Compound & Space group & Case & Theory & Constant-volume heat capacity at 298 K (PBEsol, harmonic approximation) [J/(mol K)] \\
\hline
rocksalt scandium monoselenide (ScSe) & Fm$\bar{3}$m & at: L & PBEsol, harmonic, at constant volume & 47.2 \\